First-principles data

compound, symmetry, case, method, remark, result
trigonal NaAgTiCl₆, P312, -, r2SCAN+rVV10, -, calculated minimum direct band gap 1.31 eV
ScGa₂/ZnSe(001) interface, -, -, r2SCAN with HSE06 band edges, this method failed its lab check, n-type Schottky barrier 0.91 eV; p-type Schottky barrier 1.38 eV
Cs2KRhCl6, Fm-3m, -, PBEsol, -, softest optical mode frequency at q = 0 (negative if unstable) 21.23 cm-1
Sm3FeAlS7, P63, at 300 K, r2SCAN, -, cubic anharmonic force as a percentage of the harmonic force at classical thermal displacements 19; percent of heat-carrying phonon scattering due to four-phonon processes 18; coherence contribution to lattice thermal conductivity in percent 44
rhombohedral LaPdPtAl, R3m, -, r2SCAN, -, imaginary part of the interband dielectric function at 0.5 eV 65; imaginary part of the interband dielectric function at 0.75 eV 53; imaginary part of the interband dielectric function at 1 eV 26; imaginary part of the interband dielectric function at 1.25 eV 19; imaginary part of the interband dielectric function at 1.5 eV 20; imaginary part of the interband dielectric function at 2 eV 12
monoclinic Cu₂ZnSnSe₃Te, Cm, "biaxial ε∥ = +2.4%, (001) plane", r2SCAN, -, unit cell dimension a 8.430 angstrom; length of lattice vector b 8.366 angstrom; unit-cell parameter c 7.030 angstrom; crystal density 5.641 g/cm³; mean NN distance 2.476 angstrom; minimum first-shell coordination distance d_min of Zn 2.493 angstrom
AgTa2F12, P-1, -, r2SCAN+rVV10 and HSE06, -, static relative permittivity 5.9
orthorhombic BaNb₂Co₂As₄, Pmna, -, r2SCAN, the magnetic order is undecided, largest atom-resolved magnetic moment 1.13 Bohr magnetons; μ0M 0.00 T; abs((N_↑ − N_↓)/(N_↑ + N_↓)) at EF 0.00 %; ferromagnetic stabilization energy relative to the lowest competing magnetic order -1 meV per magnetic atom